Simulation summary

crystal; space group; theory; remark; result; measured
hexagonal Co-Pt compound CoPt; P63/mmc; r2SCAN; -; "maximum local magnetic moment 2.25 μ_B; magnetization 1.07 T; abs(P(EF)) 54 %; ferromagnetic stabilization energy relative to the lowest competing magnetic order 12 meV per magnetic atom"; "CoPt (CuAuI type, P4/mmm): ordered moment = 1.6 μB (for Co, atomically ordered); CoPt (L1_0, P4/mmm): saturation magnetisation = 1.01 T (298 K)"
monoclinic NaLi4CuCo3Si3O12; Pc; r2SCAN+U; -; "maximum local magnetic moment 2.52 μ_B; magnetization 0.00 T; ferromagnetic stabilization energy relative to the lowest competing magnetic order -3 meV per magnetic atom"; -
monoclinic rhodium niobium oxide (RhNb3O10); Pm; r2SCAN; -; "maximum local magnetic moment 0.46 μ_B; magnetization 0.00 T; ferromagnetic stabilization energy relative to the lowest competing magnetic order -18 meV per magnetic atom"; -
triclinic barium tungsten carbide (BaWC2); P1; r2SCAN+rVV10; the magnetic order is undecided; "maximum local magnetic moment 0.12 μ_B; magnetization 0.00 T; abs(P(EF)) 12 %"; -
tetragonal cesium rhodium oxide (CsRh3O6); P-4; r2SCAN; the magnetic order is undecided; "maximum local magnetic moment 0.35 μ_B; magnetization 0.09 T; abs(P(EF)) 9 %; ferromagnetic stabilization energy relative to the lowest competing magnetic order 2 meV per magnetic atom"; -
L10 NiPd; P4/mmm; r2SCAN; -; "maximum local magnetic moment 0.96 μ_B; magnetization 0.55 T; abs(P(EF)) 80 %; ferromagnetic stabilization energy relative to the lowest competing magnetic order 59 meV per magnetic atom"; -
tetragonal Ta-Mn-Pd compound TaMnPd6; P4/mmm; r2SCAN; the magnetic order is undecided; "maximum local magnetic moment 4.28 μ_B; magnetization 0.45 T; abs(P(EF)) 18 %; ferromagnetic stabilization energy relative to the lowest competing magnetic order 3 meV per magnetic atom"; -
Zr4Mn3Fe3Ni2; R-3m; r2SCAN; the magnetic order is undecided; "maximum local magnetic moment 3.14 μ_B; magnetization 0.86 T; abs(P(EF)) 20 %; ferromagnetic stabilization energy relative to the lowest competing magnetic order 0.0 meV per magnetic atom"; -